ZnIn2TeSe3 in P1, Al on Zn's site, in the growth that favours it most | r2SCAN+rVV10 with HSE06 band edges | defect formation energy ΔH<sub>D</sub>,q (q = +1, E<sub>F</sub> = E<sub>V</sub>): -0.70 eV | defect formation energy ΔH<sub>D</sub>,q (q = 0, E<sub>F</sub> = E<sub>V</sub>): 0.94 eV | defect formation energy ΔH<sub>D</sub>,q (q = -1, E<sub>F</sub> = E<sub>V</sub>): 2.98 eV